{"compound": "CaSnTe₂", "space_group": "P4/mmm, tetragonal", "method": "r2SCAN+rVV10", "remark": "has imaginary modes", "most imaginary phonon frequency [cm-1]": -25, "highest phonon frequency [cm-1]": 200, "highest longitudinal phonon frequency at gamma [cm-1]": 182}
{"compound": "CsCuRu2O8", "space_group": "R-3", "method": "HSE06", "computed band gap [eV]": 0.43}
{"compound": "GaNbO₄", "space_group": "C2/m, monoclinic", "system": "excess electron self-trapped as a small polaron", "method": "r²SCAN", "trapping energy [eV]": 0.35, "level below conduction band [eV]": 1.29, "distortion energy [eV]": 0.94, "hopping barrier [eV]": 0.19}
{"compound": "Nd2Cd3Zn3Ge3", "space_group": "P-62m", "method": "r2SCAN, at 300 K with vibrations", "volume at 300 K with vibrations by r2SCAN [Å³ per atom]": 20.83}